Simulation summary

Within PET-OMAD-S (machine-learned potential), ScCuHfS$_{4}$ (space group No. 74) is found to have a shear modulus (Hill average) of 35.85 GPa, a Young's modulus (Hill average) of 94.34 GPa, a Poisson's ratio (Hill average) of 0.316, a longitudinal speed of sound in a polycrystal of 5.114 km/s, a transverse speed of sound in a polycrystal of 2.654 km/s and an elastic Debye temperature of 329.4 K.
Within EAM (force field), WMo$_{7}$ (space group No. 225) (remark: doubtful: the cell is unstable against strain in DFT) is found to have a longitudinal speed of sound in a polycrystal of 4.494 km/s, a transverse speed of sound in a polycrystal of 2.297 km/s and an elastic Debye temperature of 295.9 K.